Computed values

[r2SCAN meta-GGA] Ti8N7 (space group P-1), isolated Cu solute atom: enthalpy of solution of Cu = 2.73 eV, solution energy of Cu referenced to its chemical potential at saturation = 2.73 eV, V(cell with one Cu solute) − V(pristine cell) = 0.4 Å^3, change in heat of solution ΔH_sol on going from the elemental reference to saturation = 0.00 eV
[r2SCAN meta-GGA] ScHf6N (space group C2/c), dilute Cu solute: enthalpy of solution of Cu = 0.88 eV, solution energy of Cu referenced to its chemical potential at saturation = 1.38 eV, V(cell with one Cu solute) − V(pristine cell) = -9.9 Å^3, change in heat of solution ΔH_sol on going from the elemental reference to saturation = 0.50 eV